Simulation summary

## KTl2ScCl6 in Fm-3m, cubic
r²SCAN results
cell volume (Z = 4): 1238 Å³
volume per atom: 30.94 Å³

## monoclinic hafnium dioxide
SevenNet-0 (machine-learned potential) results
volume of the unit cell (Z = 4): 139.6 Å³

## zinc selenogallate (ZnGa2Se4) in P-42m, tetragonal
PET-OMAD-S (machine-learned potential) results
unit cell volume: 163.8 Å³
number of formula units Z: 1

## sodium lanthanum titanate (NaLaTi2O6) in P4/mmm, tetragonal
PET-OMat-S+D3(BJ) (machine-learned potential) results
conventional cell volume (Z = 1): 117.1 Å³

## TiCrCN in P4/mmm, tetragonal
GGA-PBE results
remark: not the ground state
volume of the conventional unit cell (Z = 1): 37.77 Å³

## LiPaUO6 in C2/c
r²SCAN results
cell volume: 444.6 Å³
number of atoms in the cell: 36

## CaInSiH in P3m1, trigonal
optB88-vdW results
unit-cell volume: 79.69 Å³
number of atoms in the cell: 4

## Ti2VC3 in Immm, orthorhombic
r²SCAN results
unit-cell volume: 116.8 Å³
number of formula units Z: 2

## Cu3NbSe2S2 in Cmm2, orthorhombic
HSE06+D3 results
conventional cell volume (Z = 2): 329.9 Å³

## stannite-type CuZn2InSe4
HSE06+D3 results
unit cell volume (16 atoms): 367.2 Å³

## CdZnO2 in R-3m
MACE-MPA-0 (machine-learned potential) results
conventional cell volume (hexagonal axes): 283.7 Å³
number of atoms in the cell: 24

## SrNiN in P42/mmc
r²SCAN results
unit cell volume (6 atoms): 99.24 Å³
volume per atom: 16.54 Å³